Computed values

Within HSE, Cr3WO6 (R3) is found to have a total magnetic moment of 0.00 μB/formula unit. Within r²SCAN, Sc3CsO5 (P-6m2) is found to have a magnetic moment per formula unit of 0.00 μB. Within r2SCAN+U, NiSbO4 (P2/c) (remark: the magnetic order is undecided) is found to have a total magnetic moment of 0.00 μB/formula unit. PaMn3O6 (P1) was studied in HSE, where its total magnetic moment per formula unit equals 6.0 μB. Ba5C24F8 (P-3) was studied in r²SCAN, where its total spin moment per formula unit equals 0.00 μB. Ta2LaO6 (R32) was studied in r²SCAN, where its net moment equals 0.00 μB/formula unit. TaCN3 (R32) was studied in r2SCAN+rVV10, where its magnetic moment equals 0.00 μB/formula unit. BiIn2S4 (Imma) was studied in r2SCAN+rVV10, where its total spin moment equals 0.00 μB per formula unit. Within r²SCAN, WSn3Ti16O40 (P1) (remark: the magnetic order is undecided) is found to have a total magnetic moment per formula unit of 1.90 μB. Within r²SCAN, AlPt7Ca2As3 (I-4m2) is found to have a total spin moment of 0.00 μB/formula unit. Within HSE, TaHf12Sr4TlO32 (P1) is found to have a total spin moment per formula unit of 0.00 μB. Within GGA-PBEsol, GdPd3 (Pm-3m) (remark: other calculations of this phase find no net moment) is found to have a magnetic moment per formula unit of 7.14 μB. litharge-type SnO was studied in GGA-PBE, where its net magnetic moment equals 0.00 μB per formula unit. Within rev-vdW-DF2, C40 TaSi2 is found to have a magnetic moment of 0.00 μB/formula unit. ZrPbF6 (Cmme) was studied in r²SCAN, where its net magnetic moment equals 0.00 μB/formula unit. Within r2SCAN+rVV10, Sc2Se3 (Fddd) is found to have a net magnetic moment of 0.00 μB/formula unit.